Q: What does Boltzmann equation in r2SCAN, with V's mass set to 180.9 give for sulvanite-type Cu3VTe4 (P-43m) (temperature: 300, mass of: V, mass: 180.9)?
A: The coherence fraction κC/(κP + κC) at 300 K from r2SCAN BTE calculations with one element's mass modified is 0.81 %, the Γ_4ph/Γ_total of heat-carrying phonons at 300 K (r2SCAN, BTE, mass of one element changed) is 9.1 %, the phonon MFP at 50% κL accumulation at 300 K from the r2SCAN BTE with the atomic mass of one element modified is 108.7 nm, the r2SCAN phonon thermal conductivity in the a direction at 300 K from Boltzmann transport theory with one element's mass artificially altered is 5.80 W/(m·K), the r2SCAN lattice thermal conductivity κ_lat in the b direction at 300 K from the Boltzmann transport equation with one element's mass altered is 5.80 W/(m·K) and the c-axis lattice thermal conductivity at 300 K from the Boltzmann transport equation in r2SCAN with the atomic mass of one element altered is 5.80 W/(m·K).

Q: What does Boltzmann equation in r2SCAN+rVV10, with S's mass set to 79 give for Cu2CdSiTeS3 (Cm) (temperature: 300, mass of: S, mass: 79.0)?
A: The coherence fraction κC/(κP + κC) at 300 K from r2SCAN BTE calculations with one element's mass modified is 4.00 %, the Γ_4ph/Γ_total of heat-carrying phonons at 300 K (r2SCAN, BTE, mass of one element changed) is 13.0 %, the phonon MFP at 50% κL accumulation at 300 K from the r2SCAN BTE with the atomic mass of one element modified is 101.9 nm, the r2SCAN phonon thermal conductivity in the a direction at 300 K from Boltzmann transport theory with one element's mass artificially altered is 3.21 W/(m·K), the r2SCAN lattice thermal conductivity κ_lat in the b direction at 300 K from the Boltzmann transport equation with one element's mass altered is 2.92 W/(m·K) and the c-axis lattice thermal conductivity at 300 K from the Boltzmann transport equation in r2SCAN with the atomic mass of one element altered is 2.86 W/(m·K).